Calculated properties

Na2ZnCl4 (Pnma) | r²SCAN | Na RMS displacement per axis at 298 K: 0.175 angstrom | Zn RMS displacement per axis at 298 K: 0.153 angstrom | Cl RMS displacement per axis at 298 K: 0.163 angstrom
trigonal NiPtIrO6 (P-31c, No. 163) | r2SCAN+U | Ni RMS displacement per axis at 298 K: 0.070 angstrom | Pt RMS displacement per axis at 298 K: 0.054 angstrom | Ir RMS displacement per axis at 298 K: 0.055 angstrom | O RMS displacement per axis at 298 K: 0.073 angstrom
anti-CdI2-type Ta2C | r²SCAN | Ta RMS displacement per axis at 298 K: 0.047 angstrom | C RMS displacement per axis at 298 K: 0.057 angstrom
trigonal BiCoTeO6 (P-31c, No. 163) | r2SCAN+U | Bi RMS displacement per axis at 298 K: 0.075 angstrom | Co RMS displacement per axis at 298 K: 0.058 angstrom | Te RMS displacement per axis at 298 K: 0.057 angstrom | O RMS displacement per axis at 298 K: 0.080 angstrom
orthorhombic CrH2C4PO4 (Cmce, No. 64) | r2SCAN+rVV10 | Cr RMS displacement per axis at 298 K: 0.129 angstrom | H RMS displacement per axis at 298 K: 0.227 angstrom | C RMS displacement per axis at 298 K: 0.153 angstrom | P RMS displacement per axis at 298 K: 0.146 angstrom | O RMS displacement per axis at 298 K: 0.200 angstrom
GdPtSb (F-43m) | r²SCAN | Gd RMS displacement per axis at 298 K: 0.071 angstrom | Pt RMS displacement per axis at 298 K: 0.084 angstrom | Sb RMS displacement per axis at 298 K: 0.071 angstrom
tetragonal BaGaAlSe4 (P4/nbm, No. 125) | r2SCAN+rVV10 | Ba RMS displacement per axis at 298 K: 0.122 angstrom | Ga RMS displacement per axis at 298 K: 0.109 angstrom | Al RMS displacement per axis at 298 K: 0.106 angstrom | Se RMS displacement per axis at 298 K: 0.110 angstrom
orthorhombic La2SnO2S3 (Pnma, No. 62) | r²SCAN | La RMS displacement per axis at 298 K: 0.078 angstrom | Sn RMS displacement per axis at 298 K: 0.094 angstrom | O RMS displacement per axis at 298 K: 0.086 angstrom | S RMS displacement per axis at 298 K: 0.118 angstrom
cubic Nb2F5 (Im-3m, No. 229) | r²SCAN | Nb RMS displacement per axis at 298 K: 0.075 angstrom | F RMS displacement per axis at 298 K: 0.109 angstrom
rhombohedral CaPtF6 (R-3, No. 148) | r²SCAN | Ca RMS displacement per axis at 298 K: 0.132 angstrom | Pt RMS displacement per axis at 298 K: 0.116 angstrom | F RMS displacement per axis at 298 K: 0.162 angstrom
trigonal LiCrS2 (P-3m1, No. 164) | r²SCAN | Li RMS displacement per axis at 298 K: 0.144 angstrom | Cr RMS displacement per axis at 298 K: 0.072 angstrom | S RMS displacement per axis at 298 K: 0.077 angstrom
cubic TiAuAl (F-43m, No. 216) | r²SCAN | Ti RMS displacement per axis at 298 K: 0.068 angstrom | Au RMS displacement per axis at 298 K: 0.067 angstrom | Al RMS displacement per axis at 298 K: 0.077 angstrom
orthorhombic RbBi(SCN)4 (P21212, No. 18) | r²SCAN | Rb RMS displacement per axis at 298 K: 0.198 angstrom | Bi RMS displacement per axis at 298 K: 0.138 angstrom | C RMS displacement per axis at 298 K: 0.153 angstrom | N RMS displacement per axis at 298 K: 0.168 angstrom | S RMS displacement per axis at 298 K: 0.175 angstrom
zinc-blende GaP (F-43m) | r²SCAN | Ga RMS displacement per axis at 298 K: 0.082 angstrom | P RMS displacement per axis at 298 K: 0.077 angstrom
triclinic Ba2Co(AsO4)2 (P-1, No. 2) | r2SCAN+U | Ba RMS displacement per axis at 298 K: 0.099 angstrom | Co RMS displacement per axis at 298 K: 0.094 angstrom | As RMS displacement per axis at 298 K: 0.084 angstrom | O RMS displacement per axis at 298 K: 0.113 angstrom
ScAlO3 perovskite | r²SCAN | Sc RMS displacement per axis at 298 K: 0.062 angstrom | Al RMS displacement per axis at 298 K: 0.055 angstrom | O RMS displacement per axis at 298 K: 0.064 angstrom
Na2SnF6 (P42/mnm) | r²SCAN | Na RMS displacement per axis at 298 K: 0.127 angstrom | Sn RMS displacement per axis at 298 K: 0.101 angstrom | F RMS displacement per axis at 298 K: 0.144 angstrom
rhombohedral PbSnTe2 (R3m, No. 160) | r2SCAN+rVV10 | Pb RMS displacement per axis at 298 K: 0.136 angstrom | Sn RMS displacement per axis at 298 K: 0.134 angstrom | Te RMS displacement per axis at 298 K: 0.125 angstrom
alpha-P3N5 (C2/c) | r²SCAN | P RMS displacement per axis at 298 K: 0.058 angstrom | N RMS displacement per axis at 298 K: 0.090 angstrom
rhombohedral SrNi12B6 (R-3m, No. 166) | r²SCAN | Sr RMS displacement per axis at 298 K: 0.077 angstrom | Ni RMS displacement per axis at 298 K: 0.064 angstrom | B RMS displacement per axis at 298 K: 0.077 angstrom
monoclinic ZnGe(PO4)2 (C2/m, No. 12) | r²SCAN | Zn RMS displacement per axis at 298 K: 0.128 angstrom | Ge RMS displacement per axis at 298 K: 0.062 angstrom | P RMS displacement per axis at 298 K: 0.061 angstrom | O RMS displacement per axis at 298 K: 0.079 angstrom